First-principles data

When La$_5$ZnSn$_2$ in I4/mcm, #140 is calculated with r2SCAN meta-GGA, the main component V$_{zz}$ of the EFG tensor at Zn is 2.91 ×10²¹ V/m², the asymmetry parameter of the electric field gradient at Zn is 0.00, the unsigned quadrupole coupling constant (QCC) of Zn is 8.58 MHz, the highest Zn NQR frequency is 2.58 MHz, the main component V$_{zz}$ of the EFG tensor at Sn is 10.0 ×10²¹ V/m² and the asymmetry parameter of the electric field gradient at Sn is 0.99. When barium titanate in Amm2, #38 is calculated with HLE17, the theoretical bandgap is 2.4 eV. As measured, BaTiO3 (tetragonal, P4mm) has a band gap of 3.2 eV. We ran r2SCAN, harmonic on BaS$_8$ in P2/c, #13 and found that its highest r2SCAN phonon frequency is 472 cm-1, its lowest wavenumber of the cell-doubling phonons calculated with r2SCAN (negative if imaginary) is 14 cm-1, its ω$_{upper}$/ω$_{lower}$ of the lowest phonon gap (r2SCAN, 1 if none) is 1.13, its mean vibration frequency of barium atoms with the r²SCAN meta-GGA is 79 cm-1 and its mean force constant of Ba (r2SCAN) is 65 N/m. We ran r2SCAN meta-GGA on Mo$_5$Ni$_2$ in C2/m, #12 (external pressure of 3 GPa) and found that its longest Mo bond length in the first coordination shell is 2.954 Å and its relative volume change is -1.179 %. We ran r2SCAN meta-GGA on U$_4$Tc$_7$Ge$_6$ in Im-3m, #229 and found that its cell volume per atom is 17 Å³/atom. When RbBr$_2$Cl in R3m, #160 is calculated with r2SCAN+rVV10, the average Bader charge of Rb is 0.88 e, the average Bader charge of Br is -0.18 e and the average Bader charge of Cl is -0.52 e. When Hf$_3$TiO$_8$ in I-42m, #121 is calculated with r2SCAN meta-GGA, the ordinary refractive index is 2.278 and the refractive index for polarisation parallel to the c-axis is 2.147. When FeRhGa$_2$ in P4/mmm, #123 is calculated with r2SCAN meta-GGA, the interband imaginary permittivity ε″ at 0.5 eV is 11, the interband imaginary permittivity ε″ at 0.75 eV is 22, the interband imaginary permittivity ε″ at 1 eV is 28, the interband imaginary permittivity ε″ at 1.25 eV is 38, the interband imaginary permittivity ε″ at 1.5 eV is 34 and the interband imaginary permittivity ε″ at 2 eV is 21. When YZnAsO in P4/nmm, #129 is calculated with r2SCAN+SOC, the undoped electrical conductivity over relaxation time at 900 K is 0.0016 ×10¹⁸ per Ω m s. When Pb2HgO2I2 in C2/m (at 300 K) is calculated with r2SCAN+rVV10, the median speed of heat-carrying phonons along the highest-κ direction is 1.1 km/s and the median τ$_{ph}$ (heat carriers, highest-κ direction) is 8.5 ps. When Fe$_2$Al$_4$Si$_5$O$_{18}$ in Cccm, #66 is calculated with HSE06 hybrid DFT, the theoretical bandgap is 4.2 eV. We ran r2SCAN+SOC on Hf$_2$NbCo in P4/mmm, #123 and found that its orbital moment per Co atom (M ∥ c) is 0.060 μB and its Co orbital moment for magnetization along [110] is 0.066 μB. When Ti6CuC4 in Cmcm is calculated with r2SCAN meta-GGA, the unscreened free-carrier plasma energy ħω_p is 2.51 eV, the minimum unscreened plasma energy over polarizations is 1.68 eV, the energy of the lowest plasmon mode is 13.26 eV, the solar-weighted absorptance of an optically thick sample is 48 %, the visible light transmittance of a 10 nm film is 29 % and the hyperbolic spectral bandwidth Δ(ħω) is 0.00 eV. When holes in Cd(C$_4$H$_3$N$_2$Cl)$_2$(SCN)$_2$ in P-1, #2 is calculated with HSE06+SOC (remark: The holes are so heavy that they may hop rather than move in bands, which the calculation assumes), the Seebeck coefficient α for a doping density of 1e+18/cm³ at 900 K is 769 μV K⁻¹, the Seebeck coefficient α for a doping density of 1e+19/cm³ at 900 K is 571 μV K⁻¹, the Seebeck coefficient α for a doping density of 1e+20/cm³ at 900 K is 372 μV K⁻¹ and the Seebeck coefficient α for a doping density of 1e+21/cm³ at 900 K is 168 μV K⁻¹. We ran r2SCAN+rVV10 on Rb$_2$HgSe$_2$ in Ibam, #72 and found that its ΔE$_{hull}$ is 8 meV per atom, its energy of cohesion is 2.56 eV per atom, its mass density is 5.05 g/cc and its formation energy with SOC is -1.001 eV per atom. We ran r2SCAN meta-GGA on Ti$_6$Ta$_2$Mo in P-3, #147 and found that its D(E$_F$) with spin-orbit interaction is 0.96 per eV per atom. When C$_6$H$_5$BrN$_2$ in P-1, #2 (external pressure of 4 GPa) is calculated with HSE06+BSE, the ground-state direct-exciton binding energy is 0.721 eV and the E$_{opt}$ (first bright exciton) is 2.138 eV. When Mn2Fe2Co2GaAl in P-4m2 is calculated with r2SCAN meta-GGA, the magnetic moment on the iron atom is -1.74 μB and the magnetic moment on the cobalt atom is 1.48 μB. We ran r2SCAN meta-GGA on Hf$_9$N$_{10}$ in P-1, #2 and found that its magnetic moment is 0.0 μB/atom. When Hf3TiC2Si2 in P3m1 is calculated with HSE06 hybrid DFT (remark: doubtful: it includes the strain energy of another functional's geometry), the ΔH$_f$ is -0.8 eV per atom. We ran r2SCAN meta-GGA on ZrPd$_5$Al$_4$ in P4/mmm, #123 and found that its G-modulus is 54.3 GPa, its modulus of elasticity in tension is 147 GPa, its Poisson's ratio ν is 0.35, its mass density is 8.11 g/cc, its bulk modulus B is 164 GPa and its universal anisotropy is 1.8. When Pm-3m BaNbO3(100) on Fm-3m MgO(100) is calculated with r2SCAN+rVV10, the shortest nearest-neighbor distance across the interface is 2.15 Å and the interface dipole is 0.346 eV. When Zn3HgS4 in P-43m is calculated with DFT (PBEsol), the cell volume per atom is 21 Å³/atom. When Cl on S's site in CaB4S7 in Pmn21 (site 4b at 0.12 0.33 0.47) is calculated with r2SCAN with HSE06 band edges, the (0/1+) charge transition level above the VBM is 2.69 eV, the donor ionization energy (0/1+) is 1.09 eV, the acceptor ionization energy (1−/0) is 3.00 eV and the (1−/0) charge transition level below the CBM is 0.78 eV. We ran DFT (PBEsol) on Ta3CdN in Cmcm and found that its cell volume per atom is 15 Å³/atom. When SrMoS$_3$ in Pm-3m, #221 is calculated with DFT-LDA, the cell volume per atom is 21 Å³/atom. We ran r2SCAN meta-GGA on Hf$_3$Rh$_2$C$_2$ in P-3m1, #164 and found that its mass density is 12.52 g/cc, its ΔE vs. competing phases is 346 meV per atom, its energy of cohesion is 7.11 eV per atom and its D(E$_F$) is 0.48 per eV per atom. We ran r2SCAN meta-GGA on Y$_2$CoPtAl$_4$ in Amm2, #38 and found that its unscreened free-carrier plasma energy ħω_p is 3.73 eV, its minimum unscreened plasma energy over polarizations is 3.03 eV, its energy of the lowest plasmon mode is 15.38 eV, its plasmonic figure of merit −ε′/ε″ at 633 nm is 0.02, its solar-weighted absorptance of an optically thick sample is 45 % and its visible light transmittance of a 10 nm film is 25 %. We ran r2SCAN+U on Li$_4$FeW$_2$SbO$_{12}$ in P1, #1 and found that its energy separation to the next valence band of the same spin is 0.17 eV. When NiAs-type CrTe in P63/mmc is calculated with DFT (PBEsol), the ρ(300 K) is 34 micro-ohm cm. Experiment gives CrTe (P63/mmc) a resistivity of 500 μΩ cm (B8_1 (NiAs type), 298 K). We ran r2SCAN meta-GGA on Ca$_2$Cu$_4$GeSi$_3$ in P-4m2, #115 and found that its hyperbolic spectral bandwidth Δ(ħω) is 0.00 eV and its average interband ε₂ between 800 and 2500 nm is 23. We ran HSE06 hybrid DFT on the H$_\text{i}$ defect in MgCd$_3$S$_4$ in P-43m, #215 and found that its (1−/1+) charge transition level above the VBM is 2.28 eV and its (1−/1+) charge transition level below the CBM is 0.42 eV.